BaNiC2 (space group P4/mmm) by r2SCAN+rVV10 -> unit cell volume 83.64 Å³, number of formula units Z 1
AuGd (space group Pm-3m, No. 221) by r2SCAN -> unit cell volume 47.42 Å³, number of formula units Z 1
TiGe (space group P4/mmm) by LDA -> unit cell volume (2 atoms) 29.76 Å³, volume per atom 14.88 Å³
MoN (space group P-62m) by MACE-MPA-0 (machine-learned potential) -> unit cell volume (Z = 3) 65.31 Å³
RhNb5Ta6 (space group Immm, No. 71) by r2SCAN -> unit cell volume (Z = 2) 421.0 Å³
SrS (space group R3m) by r2SCAN -> unit cell volume (hexagonal axes, 12 atoms) 333.8 Å³
monoclinic LuOF by r2SCAN+SOC -> unit cell volume 159.4 Å³, number of formula units Z 4
Fe2O3 (space group R-3c, No. 167) by PBE -> unit cell volume (hexagonal axes) 262.5 Å³, number of atoms in the cell 30
W5Ti4 (space group I4/mmm, No. 139) by PBEsol -> unit cell volume 284.2 Å³, number of formula units Z 2
SnRu8Ti4Ge3 (space group Pm-3m, No. 221) by r2SCAN -> unit cell volume 227.2 Å³, number of formula units Z 1
FePd (space group Pm-3m, No. 221) by PET-OMat-S (machine-learned potential) (remark: not the ground state) -> unit cell volume 28.27 Å³, number of atoms in the cell 2
WLaSr3N5 (space group P21/c, No. 14) by r2SCAN -> unit cell volume (40 atoms) 728.0 Å³
La2Pt2Zn (space group C2/m) by PBEsol -> unit cell volume 220.2 Å³, number of formula units Z 2, volume per atom 22.02 Å³
CuBaAs (space group P63/mmc, No. 194) by PBE -> unit cell volume (6 atoms) 153.1 Å³
layered MoLiO2 (space group R-3m, No. 166) by r2SCAN -> unit cell volume (hexagonal axes) 106.7 Å³, number of formula units Z 3
RbBaTeCl (space group R3m) by r2SCAN -> unit cell volume (hexagonal axes) 990.7 Å³, number of formula units Z 6
Ag2CdSiSeS3 (space group Pc) by HSE06 -> unit cell volume 374.1 Å³, number of atoms in the cell 16, volume per atom 23.38 Å³
Tl2Fe(CO3)2 (space group C2/m) by r2SCAN+U+rVV10 -> unit cell volume (Z = 2) 296.8 Å³
Hg2SnCs2Te4 (space group C2/m, No. 12) by HSE06 -> unit cell volume 699.3 Å³, number of formula units Z 2
C16H12BrMnN2O3S (space group P-1, No. 2) by r2SCAN+rVV10 -> unit cell volume 828.7 Å³, number of atoms in the cell 72
Co3Fe (space group Pm-3m, No. 221) by r2SCAN -> unit cell volume 44.27 Å³, number of formula units Z 1
Cu3Pt (space group R-3m, No. 166) by r2SCAN -> unit cell volume (hexagonal axes) 152.8 Å³, number of formula units Z 3, volume per atom 12.74 Å³
SnTiZrS6 (space group P1, No. 1) by r2SCAN+D3(BJ) -> unit cell volume 196.5 Å³, number of formula units Z 1
PtCuGe2O7 (space group Cmmm, No. 65) by r2SCAN+U -> unit cell volume 445.7 Å³, number of atoms in the cell 44